DFT results

HSE06+SOC run on cubic Sc₄C₃ (I-43d, no. 220), conduction electrons finished: peak relaxation-time-normalized power factor at 300 K = 9.4 ×10¹⁰ W/(m K² s), peak relaxation-time-normalized power factor at 600 K = 34 ×10¹⁰ W/(m K² s), peak relaxation-time-normalized power factor at 900 K = 60 ×10¹⁰ W/(m K² s)
DFT-PBEsol run on tetragonal Ga₃AsSb₂ (P-4m2, no. 115) finished: lowest ω_opt(Γ) (< 0 if imaginary) = 41.43 cm-1, average κL at 300 K = 16.75 W/mK, κph(300 K) perpendicular to the c axis = 18.42 W/mK, κL along the c axis at 300 K = 13.41 W/mK, mean κ_lat of the monoisotopic crystal at T = 300 K = 17.05 W/mK
r2SCAN+rVV10, against HSE06's band edges run on Mg2SiSe4 (Pnma), Li on Mg's site finished: dopant acceptor ionization energy EA − EV = 0.42 eV, deepest defect energy level (above the VBM or below the CBM, whichever is closer) = 0.42 eV
SevenNet-0 (machine-learned potential) run on monoclinic NiCoIr₂Al₃Sc (Cm, no. 8) (remark: doubtful) finished: V/N = 14 Å3/atom
r2SCAN with HSE06 band edges run on kesterite SnBeCu₂Se₄, Cu-site Er, position 2a, x/a = 0, y/b = 0, z/c = 0 (remark: further charges may be stable) finished: E_ZPL (hole capture, initial charge 0) = 0.60 eV, relaxation energy for hole capture in charge state 0 = 0.29 eV, mean energy of the phonons coupled to hole capture by a centre of charge 0 = 12 meV, classical energy barrier for hole capture by multiphonon emission at charge 0 = 0.08 eV, vertical emission energy for radiative hole capture by the 0 state = 0.31 eV, PL FWHM (300 K, hole capture, initial charge 0) = 0.29 eV
DFT-PBEsol run on trigonal Al₃GaIn₂N₆ (P31m, no. 157) finished: bulk modulus B0 = 174 GPa
HSE06+SOC run on trigonal Al₂SrH₂ (P-3m1, no. 164) finished: intrinsic thermopower at 300 K = -25 μV K⁻¹, intrinsic thermopower at 600 K = -32 μV K⁻¹, intrinsic thermopower at 900 K = -34 μV K⁻¹
DFT-HSE06 run on BiSbTe3 (P2/m), F on Te's site, site 1e at 0.5 0.5 0 finished: transition level (+/-) above Ev = 0.50 eV, transition level (+/-) below Ec = 0.15 eV
DFT-r2SCAN run on tetragonal AlMg₂AgS₄ (I-42m, no. 121), 300 K finished: phonon frequency below which 50% of the heat is carried for a grain size of 100 nm = 94 cm-1, phonon frequency below which 90% of the heat is carried for a grain size of 100 nm = 229 cm-1
r2SCAN+rVV10 shifted to the HSE06 gap run on trigonal Mo₂WSe₂S₄ (P3m1, no. 156) finished: calculated absorption onset energy minus bandgap = 0.90 eV, α at 589 nm (direct transitions only) = 10 per μm, ideal solar cell efficiency for a 0.5 μm thick absorber with direct absorption only = 11.5 %
DFT-HSE06 run on tetragonal BeCd₄Se₅ (I-4, no. 82), Cd-site vanadium finished: donor level (+/0) above Ev = 1.18 eV, donor level (+/0) below Ec = 0.79 eV
HSE06+SOC run on orthorhombic GaInN₂ (Pmc2₁, no. 26) finished: undoped conductivity σ divided by scattering time τ at 900 K = 0.00030 ×10¹⁸ per Ω m s
r2SCAN+U run on orthorhombic CuCa₂F₆ (Cmce, no. 64) finished: E_hull = 4 meV atom⁻¹, theoretical density = 3.71 g cm⁻³
DFT-r2SCAN run on Sr3Mg2Ag7 (R-3m) finished: product of resistivity and electron mean free path along the least favourable axis = 22.6 ×10⁻¹⁶ Ω m²
DFT-HSE06 run on Au3Ge2 (P-1), (010) surface, 21.0 Å film finished: electronic DOS in a window of about ±0.2 eV centered on the Fermi energy = 0.293 states/eV per atom
r2SCAN+rVV10 run on TlCeHgSe3 (Cmcm) finished: net magnetization = 0.0 μ_B/atom
DFT-PBEsol run on monoclinic Cs₂Fr₃HBr₄ (C2/m, no. 12) finished: V/N = 45 Å3/atom
DFT-r2SCAN run on orthorhombic In₃Zr₄Hf₄ (Immm, no. 71) finished: g(EF) = 0.63 per eV per atom
r2SCAN+rVV10 run on monoclinic U₂Tl₃NaS₆ (C2/m, no. 12) finished: ⟨V_Bader⟩(Na) = 9.3 Å3, ⟨V_Bader⟩(Tl) = 29.8 Å3, ⟨V_Bader⟩(U) = 19.9 Å3, ⟨V_Bader⟩(S) = 29.4 Å3
HSEsol run on rhombohedral In₄Te₃ (R-3m, no. 166), using the Bi₄Te₃ cell parameters finished: electronic DOS in a window of about ±0.2 eV centered on the Fermi energy = 0.380 states/eV per atom
HISS run on orthorhombic GaRhS (Pmn2₁, no. 31), -1% strain applied along the [010] axis finished: calculated min. direct gap = 1.291 eV, E_strain = 1.068 meV atom⁻¹, σ (uniaxial, tension positive) = -2.115 GPa
PET-OMat-S (machine-learned potential) run on triclinic GaIn₅Mg₄ (P-1, no. 2) (remark: without LO-TO splitting) finished: highest phonon wavenumber at q = 0 (without LO–TO splitting) = 200 cm-1
DFT-r2SCAN run on orthorhombic NbTa₅ (Cmmm, no. 65) finished: plasma energy = 7.97 eV, rms band velocity at the Fermi level = 5.92 ×10⁵ m/s, λ × ρ0 = 4.86 ×10⁻¹⁶ Ω m², lowest plasma frequency ωp = 7.59 eV, Drude plasma energy (maximum over directions) = 8.66 eV, resistivity–mean free path product along the best axis = 4.05 ×10⁻¹⁶ Ω m²
DFT-PBEsol run on monoclinic AlGaCu₂S₂Se₂ (C2, no. 5) finished: E_f = -0.6 eV per atom
DFT-r2SCAN run on trigonal ScCo₂YO₆ (P31m, no. 157) finished: maximum local magnetic moment = 2.76 μ_B, spontaneous magnetization = 0.07 T, energetic preference for ferromagnetism over the lowest-lying alternative ordering = -117 meV per magnetic atom
r2SCAN with HSE06 band edges run on spinel In₂MgS₄, Mg-site Co, at the defect's most favorable μ limit finished: ΔEf(q = +3) with the Fermi energy at the VBM = -0.78 eV, ΔEf(q = +2) with the Fermi energy at the VBM = -0.88 eV, ΔEf(q = +1) with the Fermi energy at the VBM = -0.48 eV, ΔEf(q = 0) with the Fermi energy at the VBM = 0.14 eV, ΔEf(q = -1) with the Fermi energy at the VBM = 2.57 eV
DFT-HSE06 run on trigonal PbSi₂Se₂ (P-3m1, no. 164) finished: calculated energy band gap = 1.1 eV
r2SCAN+rVV10 run on tetragonal CaRbSb (P4/nmm, no. 129), 300 K finished: median phonon mean free path for heat conduction = 17 nm, v_median of heat-carrying phonons = 1.7 km/s, thermal-conductivity-weighted median phonon lifetime = 9.3 ps
DFT-r2SCAN run on cubic MgNa₆F₈ (Fm-3m, no. 225) finished: E_hull = 9 meV atom⁻¹, crystal binding energy relative to isolated atoms = 4.14 eV per atom, theoretical density = 2.73 g cm⁻³
r2SCAN+SOC run on rhombohedral CrTl₂RbBr₆ (R-3, no. 148) finished: orbital moment of Cr for c-axis magnetisation = 0.012 μ_B, orbital moment of Br for c-axis magnetisation = 0.002 μ_B, orbital moment μL of Cr for spins parallel to the a axis = 0.012 μ_B, orbital moment μL of Br for spins parallel to the a axis = 0.002 μ_B
LAK run on tetragonal SnAgCs₂Br₅Cl (I4mm, no. 107) (remark: doubtful: it includes the strain energy of another functional's geometry) finished: E_f = -1.5 eV per atom
r2SCAN+U run on monoclinic ZnCu₈Pb₃O₈ (C2, no. 5) finished: calculated energy band gap = 1.6 eV